Simulation summary

With DFT (PBEsol), we obtain for AlSr2SbO6 (Fm-3m) a formation energy per atom of -2.7 eV/atom.
With r2SCAN+rVV10, we obtain for BiAlCl6 (P21/c) a formation energy per atom of -1.5 eV/atom.
With DFT (r2SCAN), we obtain for YRh6Sb4 (P-6m2) a formation energy per atom of -0.6 eV/atom.
Calculations on ordered CdGe0.5Si0.5As2 (I-4) with hybrid DFT (HSE06) yield a formation energy per atom of -0.2 eV/atom.
With DFT (r2SCAN), we obtain for PbBiO5As (C2/m) a formation energy per atom of -1.4 eV/atom.
Calculations on Au6ScCa5 (Cmmm) with DFT (r2SCAN) yield a formation energy per atom of -0.8 eV/atom.
With DFT (r2SCAN), we obtain for RhPtZnIn (Pmmm) a formation energy per atom of -0.5 eV/atom.
With DFT (r2SCAN), we obtain for Sc5Mg2Hf (I4/mmm) a formation energy per atom of 0.0 eV/atom.
With DFT-LDA, we obtain for B20 AlPt (remark: doubtful: it includes the strain energy of another functional's geometry) a formation energy per atom of -1.1 eV/atom. Measurements on it find a formation enthalpy of -47.95 kcal/mol (298 K).
With RPA@r2SCAN, we obtain for Ag2RhTi (I4/mmm) a formation energy per atom of -0.2 eV/atom.
Calculations on Sn2InCdO6 (R3) with DFT (r2SCAN) yield a formation energy per atom of -1.6 eV/atom.
With DFT (r2SCAN), we obtain for Pd2RhY3 (P4/mmm) a formation energy per atom of -0.9 eV/atom.
Calculations on CuCoYGe2 (I-4m2) with DFT (r2SCAN) yield a formation energy per atom of -0.5 eV/atom.
Calculations on ordered In0.5Al1.5O3 (C2/c) with r2SCAN+rVV10 yield a formation energy per atom of -3.0 eV/atom.
With r2SCAN+U, we obtain for CaNiCrO9P2 (Pnma) a formation energy per atom of -2.5 eV/atom.
Calculations on Ag2GeTe3 (Imm2) with DFT (r2SCAN) yield a formation energy per atom of -0.1 eV/atom.